Calculated properties

Compound, Symmetry, System, Functional, Result, lab value
cesium auride oxide (Cs3AuO), P63/mmc, -, DFT-r2SCAN, density 5.38 g/cm^3; formation energy ΔEcp relative to the most competing phases -36 meV atom⁻¹; cohesive energy Ec 2.51 eV per atom, -
Li5NBr2, P4/mmm, -, r²SCAN+rVV10, density 2.18 g/cm^3; formation energy ΔEcp relative to the most competing phases 149 meV atom⁻¹; cohesive energy Ec 2.95 eV per atom, -
Cu2MoSe4, I-42m, -, DFT-PBE, density 4.81 g/cm^3; formation energy ΔEcp relative to the most competing phases 9 meV atom⁻¹; cohesive energy Ec 3.77 eV per atom, -
CaSm3C, Pm-3m, -, DFT-r2SCAN, density 5.79 g/cm^3; density of states at the Fermi level 1.02 per eV per atom, -
Ag3Ni2F7, C2/m, -, r²SCAN+U, density 6.08 g/cm^3; formation energy ΔEcp relative to the most competing phases 58 meV atom⁻¹, -
MoSi2-type OsAl2, -, -, DFT-r2SCAN, density 9.79 g/cm^3; formation energy ΔEcp relative to the most competing phases -87 meV atom⁻¹; cohesive energy Ec 5.73 eV per atom, -
FeCr4VS8, P2/m, -, DFT-r2SCAN, density 4.03 g/cm^3; formation energy ΔEcp relative to the most competing phases 20 meV atom⁻¹; cohesive energy Ec 4.37 eV per atom, -
PbGeMo2S6, Pc, -, r²SCAN+rVV10, density 5.27 g/cm^3; formation energy ΔEcp relative to the most competing phases 42 meV atom⁻¹; cohesive energy Ec 4.52 eV per atom, -
BaTm2O4, Fd-3m, -, DFT-PBE, density 7.44 g/cm^3; formation energy ΔEcp relative to the most competing phases 10 meV atom⁻¹, -
TcSi, Pm-3m, -, r²SCAN+rVV10, density 8.22 g/cm^3; formation energy ΔEcp relative to the most competing phases 95 meV atom⁻¹; cohesive energy Ec 6.17 eV per atom; density of states at the Fermi level 0.62 per eV per atom, TcSi (P213): density = 7.848 g/cm³ (X-ray)
VGeSi, P4/nmm, -, DFT-PBEsol, density 6.265 g/cm^3; avg. NN distance rNN 2.576 angstrom; a-axis length 3.172 angstrom; c-axis length 7.990 angstrom; mean bond length between the V site and its 10 nearest neighbours 2.612 angstrom, -
rocksalt niobium carbide, Fm-3m, ε_biax = -0.8% in the (001) plane, DFT-PBEsol, density 8.010 g/cm^3; avg. NN distance rNN 2.207 angstrom; distance from niobium to the closest atom in its first coordination shell 2.207 angstrom; largest Nb–ligand distance in the first coordination shell 2.232 angstrom; perpendicular strain ε⊥ along the (001) normal 0.330 %, "unstrained NbC (face-centred cubic, Fm-3m): density = 7.85 g/cm³"